SrNiGe<sub>2</sub> in Cmcm by r²SCAN, from the optical spectrum → plasma energy of the free electrons 4.55 eV
SrTl<sub>4</sub> in I4/m by r²SCAN, from the optical spectrum → plasma energy of the free electrons 5.22 eV